crystal  symmetry  method  volume of the unit cell (Z = 3) [Å³]
CdCs2O4Pb  P-1  r2SCAN  434.8